DFT results

When Ag<sub>i</sub> in 2H-MoS<sub>2</sub> (optimal growth conditions for forming the defect) is calculated with r2SCAN+rVV10 with HSE06 band edges, the formation energy (E<sub>F</sub> = E<sub>g</sub>/2) is 1.83 eV. When Sn<sub>Si</sub> in zinc blende SiC (optimal growth conditions for forming the defect) is calculated with r2SCAN with HSE06 band edges, the formation energy (E<sub>F</sub> = E<sub>g</sub>/2) is 2.47 eV. We ran r2SCAN with HSE06 band edges on N<sub>O</sub> in alpha-quartz SiO<sub>2</sub> (optimal growth conditions for forming the defect) and found that its formation energy (E<sub>F</sub> = E<sub>g</sub>/2) is 2.42 eV. We ran r2SCAN+rVV10 with HSE06 band edges on In<sub>Cd</sub> in ordered Mg<sub>0.5</sub>Cd<sub>0.5</sub>GeAs<sub>2</sub> (I-4, no. 82) (optimal growth conditions for forming the defect) and found that its formation energy (E<sub>F</sub> = E<sub>g</sub>/2) is 0.21 eV. When F<sub>S</sub> in Ta<sub>2</sub>PdS<sub>6</sub> (C2/m, no. 12) (4i site, fractional coordinates 0.34, 0, 0.46, growth regime where this defect forms most readily) is calculated with r2SCAN+rVV10 with HSE06 band edges, the formation energy (E<sub>F</sub> = E<sub>g</sub>/2) is 0.58 eV. We ran r2SCAN+rVV10 with HSE06 band edges on Mg<sub>i</sub> in Mg<sub>3</sub>Se<sub>2</sub>S (Cc, no. 9) (optimal growth conditions for forming the defect) and found that its formation energy (E<sub>F</sub> = E<sub>g</sub>/2) is 0.23 eV. We ran r2SCAN+rVV10 with HSE06 band edges on As on Te's site in Ga2Te5 (Cmc21) (site 4a at 0 0.24 0.27, in the growth that favours it most) and found that its formation energy (E<sub>F</sub> = E<sub>g</sub>/2) is 0.36 eV. When Li on Mg's site in Mg5Se4S (Immm) (site 2a at 0 0 0, in the growth that favours it most) is calculated with r2SCAN with HSE06 band edges (remark: further charges may be stable), the formation energy (E<sub>F</sub> = E<sub>g</sub>/2) is -0.35 eV. We ran r2SCAN+rVV10 with HSE06 band edges on Vac<sub>Ba</sub> in ordered BaSe<sub>0.8</sub>S<sub>0.2</sub> (Immm, no. 71) (Wyckoff position 2a at (0, 0, 0), chemical potentials most favourable to the defect) (remark: further charges may be stable) and found that its formation energy (E<sub>F</sub> = E<sub>g</sub>/2) is 1.26 eV. We ran r2SCAN with HSE06 band edges on Ce<sub>Mg</sub> in MgMoO<sub>4</sub>·H<sub>2</sub>O (P-1, no. 2) (optimal growth conditions for forming the defect) (remark: further charges may be stable) and found that its formation energy (E<sub>F</sub> = E<sub>g</sub>/2) is 1.02 eV. We ran r2SCAN+rVV10 with HSE06 band edges on Mg<sub>Pm</sub> in Cs<sub>3</sub>Pr<sub>2</sub>PmS<sub>6</sub> (C2/m, no. 12) (optimal growth conditions for forming the defect) (remark: further charges may be stable) and found that its formation energy (E<sub>F</sub> = E<sub>g</sub>/2) is 1.02 eV. When Vac<sub>F</sub> in BaGeOF<sub>4</sub> (Pbcm, no. 57) (lattice site 8e (0.32, 0.58, 0.52), growth environment where the defect forms most readily) is calculated with r2SCAN with HSE06 band edges (remark: further charges may be stable), the formation energy (E<sub>F</sub> = E<sub>g</sub>/2) is 0.65 eV. We ran r2SCAN+rVV10 with HSE06 band edges on Sb on Te's site in KNaTe (Pnma) (in the growth that favours it most) and found that its formation energy (E<sub>F</sub> = E<sub>g</sub>/2) is 0.72 eV. We ran r2SCAN+rVV10 with HSE06 band edges on Vac<sub>Se</sub> in Ag<sub>4</sub>Hg<sub>3</sub>Sn<sub>2</sub>Se<sub>9</sub> (P1, no. 1) (Wyckoff position 1a at (-0.04, 0.34, 0.41), chemical potentials most favourable to the defect) (remark: further charges may be stable) and found that its formation energy (E<sub>F</sub> = E<sub>g</sub>/2) is 0.21 eV. When Mg<sub>La</sub> in LaBi<sub>3</sub>Te<sub>6</sub> (P2<sub>1</sub>/m, no. 11) (optimal growth conditions for forming the defect) is calculated with r2SCAN+rVV10 with HSE06 band edges, the formation energy (E<sub>F</sub> = E<sub>g</sub>/2) is 0.75 eV. We ran r2SCAN with HSE06 band edges on Li on Mg's site in MgGa2SiAs4 (I-42m) (in the growth that favours it most) (remark: further charges may be stable) and found that its formation energy (E<sub>F</sub> = E<sub>g</sub>/2) is 0.36 eV. When Vac<sub>Ca</sub> in perovskite CaZrS<sub>3</sub> (Pnma, no. 62) (optimal growth conditions for forming the defect) is calculated with r2SCAN with HSE06 band edges (remark: further charges may be stable), the formation energy (E<sub>F</sub> = E<sub>g</sub>/2) is 1.54 eV. When H<sub>i</sub> in periclase (MgO) (optimal growth conditions for forming the defect) is calculated with r2SCAN with HSE06 band edges, the formation energy (E<sub>F</sub> = E<sub>g</sub>/2) is 2.66 eV. When N<sub>O</sub> in double perovskite Sr<sub>2</sub>CaMoO<sub>6</sub> (lattice site 4e (0.36, 0.23, 0.05), growth environment where the defect forms most readily) is calculated with r2SCAN with HSE06 band edges (remark: further charges may be stable), the formation energy (E<sub>F</sub> = E<sub>g</sub>/2) is 1.98 eV. When Al<sub>Li</sub> in spodumene (LiAlSi<sub>2</sub>O<sub>6</sub>) (optimal growth conditions for forming the defect) is calculated with r2SCAN with HSE06 band edges, the formation energy (E<sub>F</sub> = E<sub>g</sub>/2) is 1.40 eV. When Zr<sub>La</sub> in La<sub>3</sub>Cu<sub>3</sub>Sb<sub>4</sub> (I-43d, no. 220) (optimal growth conditions for forming the defect) is calculated with r2SCAN with HSE06 band edges, the formation energy (E<sub>F</sub> = E<sub>g</sub>/2) is 0.66 eV. When F<sub>Se</sub> in AgCd<sub>2</sub>GaSe<sub>4</sub> (I-42m, no. 121) (optimal growth conditions for forming the defect) is calculated with r2SCAN+rVV10 with HSE06 band edges, the formation energy (E<sub>F</sub> = E<sub>g</sub>/2) is 1.37 eV. When N<sub>O</sub> in Sn(IO<sub>3</sub>)<sub>4</sub> (P-1, no. 2) (Wyckoff position 2i (0.21, 0.06, 0.2), chemical potentials set by the decomposition products) is calculated with r2SCAN+rVV10 with HSE06 band edges, the formation energy (E<sub>F</sub> = E<sub>g</sub>/2) is 4.91 eV. We ran r2SCAN with HSE06 band edges on N<sub>O</sub> in scheelite LuNbO<sub>4</sub> (I4<sub>1</sub>/a, no. 88) (optimal growth conditions for forming the defect) (remark: further charges may be stable) and found that its formation energy (E<sub>F</sub> = E<sub>g</sub>/2) is 1.90 eV. We ran r2SCAN with HSE06 band edges on I<sub>Te</sub> in CoGeTe (Pbca, no. 61) (optimal growth conditions for forming the defect) and found that its formation energy (E<sub>F</sub> = E<sub>g</sub>/2) is 1.60 eV. We ran r2SCAN with HSE06 band edges on Zr<sub>Pr</sub> in Pr<sub>5</sub>Si<sub>2</sub>O<sub>8</sub>(SeO<sub>3</sub>)<sub>3</sub>F (P-1, no. 2) (2i site, fractional coordinates 0.35, 0.47, 0.26, growth regime where this defect forms most readily) and found that its formation energy (E<sub>F</sub> = E<sub>g</sub>/2) is 1.81 eV. When H<sub>i</sub> in DyAl<sub>3</sub>Cl<sub>12</sub> (P3<sub>1</sub>12, no. 151) (optimal growth conditions for forming the defect) is calculated with r2SCAN+rVV10 with HSE06 band edges, the formation energy (E<sub>F</sub> = E<sub>g</sub>/2) is 2.15 eV. We ran r2SCAN with HSE06 band edges on F<sub>i</sub> in Si-I (optimal growth conditions for forming the defect) and found that its formation energy (E<sub>F</sub> = E<sub>g</sub>/2) is 2.20 eV. We ran r2SCAN+rVV10 with HSE06 band edges on Te<sub>i</sub> in In<sub>2</sub>Te<sub>2</sub>Se (Cc, no. 9) (optimal growth conditions for forming the defect) and found that its formation energy (E<sub>F</sub> = E<sub>g</sub>/2) is 1.39 eV. We ran r2SCAN with HSE06 band edges on Na<sub>Pt</sub> in Na<sub>2</sub>PtSe<sub>2</sub> (Cmc2<sub>1</sub>, no. 36) (optimal growth conditions for forming the defect) (remark: further charges may be stable) and found that its formation energy (E<sub>F</sub> = E<sub>g</sub>/2) is 0.67 eV. When N<sub>Se</sub> in AgGaTeSe (Cc, no. 9) (optimal growth conditions for forming the defect) is calculated with r2SCAN+rVV10 with HSE06 band edges, the formation energy (E<sub>F</sub> = E<sub>g</sub>/2) is 2.29 eV. We ran r2SCAN+rVV10 with HSE06 band edges on Al<sub>Zn</sub> in CaZn<sub>2</sub>Sb<sub>2</sub> (P-3m1, no. 164) (optimal growth conditions for forming the defect) (remark: further charges may be stable) and found that its formation energy (E<sub>F</sub> = E<sub>g</sub>/2) is 0.61 eV.